Computed values

[r2SCAN+rVV10 with HSE06 band edges] P-4m2 AlGaAs2(112) [zincblende (110)] on Ia-3 Lu2O3(110): valence band discontinuity ΔE_v (positive if higher in the film) = 1.65 eV, conduction band discontinuity ΔE_c (positive if higher in the film) = -2.31 eV
[r2SCAN+rVV10 with HSE06 band edges] YCuO2(11-22) [P6_3/mmc]/ZnIn2Te4(001) [I-4], lattice match 2: valence band discontinuity ΔE_v (positive if higher in the film) = -0.602 eV, conduction band discontinuity ΔE_c (positive if higher in the film) = 1.88 eV